When ScBN2 (P-6m2) is calculated with rev-vdW-DF2, the unit-cell volume is 56.65 Å³ and the number of formula units Z is 1.
When tetragonal Zr₂P (P4/nmm, #129) is calculated with r²SCAN, the unit cell volume (6 atoms) is 111.7 Å³.
We ran r²SCAN on hexagonal Ba(OH)Br (P6₃mc, #186) and found that its unit cell volume is 190.3 Å³ and its number of formula units Z is 2.
When monoclinic Er₃Cr₃Ge₂As (P2₁/m, #11) is calculated with PBE, the volume of the unit cell is 345.4 Å³ and the number of formula units Z is 2.
When tetragonal MnCo₂Ni₉ (P4/mmm, #123) is calculated with MACE-MPA-0 (machine-learned potential), the volume of the conventional unit cell (12 atoms) is 133.7 Å³.
When tetragonal K₄Cr₃F₁₂ (P4/mmm, #123) is calculated with PBE, the cell volume V (Z = 1) is 281.2 Å³.
We ran r2SCAN+rVV10 on triclinic GaPTeS₃ (P1, #1) and found that its conventional cell volume (Z = 1) is 150.8 Å³.
When tetragonal Ba₂Sr₂InGa₃Al₄ (I4mm, #107) is calculated with PET-OMat-S (machine-learned potential), the volume of the conventional unit cell (24 atoms) is 675.8 Å³.